vdW-DF-cx gives Ba2ZrN2 [P-3m1] a net moment of 0.00 μB/formula unit.
r2SCAN gives Y$_{3}$NbO$_{7}$ [Imma] a net moment of 0.00 μB/formula unit.
r2SCAN gives Gd$_{4}$N$_{3}$H$_{2}$F [R3m] a net moment of 28.0 μB/formula unit.
r2SCAN gives Cd$_{4}$ZnS$_{5}$ [Cmc2$_{1}$] a net moment of 0.00 μB/formula unit.
r2SCAN predicts that SrAu$_{4}$S$_{3}$ [P-1] has a net moment of 0.00 μB/formula unit.
r2SCAN predicts that Ca$_{3}$Y$_{2}$Cu$_{5}$O$_{10}$ [P4/mmm] (remark: the magnetic order is undecided) has a net moment of 0.00 μB/formula unit.
r2SCAN predicts that Fe$_{9}$Al [P4/nmm] (remark: the magnetic order is undecided) has a net moment of 0.00 μB/formula unit.
r²SCAN0 predicts that Cs2SO4 [Pnma] has a net moment of 0.00 μB/formula unit.
r2SCAN predicts that Mg$_{3}$Pt$_{2}$AuIn$_{3}$ [P-62m] has a net moment of 0.00 μB/formula unit.
r²SCAN+rVV10 gives ZrSnS$_{4}$ [Pmn2$_{1}$] a net moment of 0.00 μB/formula unit.
HSE06+D3 gives AgInSiTe4 [I-4] a net moment of 0.00 μB/formula unit.
r2SCAN predicts that MgAg$_{3}$In$_{3}$ [R-3] has a net moment of 0.00 μB/formula unit.